{"formula": "ZnFeSnO4", "sg": "Imma", "case": "(001) surface, ending in Zn over 2 O", "xc": "DFT (r2SCAN)", "vacuum work function [eV]": 3.41}
{"formula": "PdNi2Al3", "sg": "P4/mmm", "case": "(110) surface, 6.2 Å film", "xc": "hybrid DFT (HSE06)", "vacuum work function [eV]": 4.81}
{"formula": "o-triiron boride", "case": "(011) slab", "xc": "DFT (r2SCAN)", "vacuum work function [eV]": 4.15}
{"formula": "NiPt5", "sg": "P4/mmm", "case": "(100) surface, ending in 3 Pt over NiPt2", "xc": "DFT (r2SCAN)", "vacuum work function [eV]": 5.14}
{"formula": "TaMo2Si6", "sg": "C2/m", "case": "(100) surface, 17.8 Å film", "xc": "DFT (PBEsol)", "vacuum work function [eV]": 4.87}
{"formula": "AlTaMn2", "sg": "Fm-3m, No. 225", "case": "(100) slab, terminated by 2 Mn, with TaAl beneath", "xc": "DFT (r2SCAN)", "vacuum work function [eV]": 3.70}
{"formula": "Ni4TiSc3", "sg": "P4/mmm, No. 123", "case": "(110) slab, no spin", "xc": "DFT (r2SCAN)", "vacuum work function [eV]": 3.60}
{"formula": "Sn2InMg5Na2", "sg": "I4/mmm, No. 139", "case": "(001) slab", "xc": "DFT (r2SCAN)", "vacuum work function [eV]": 2.73}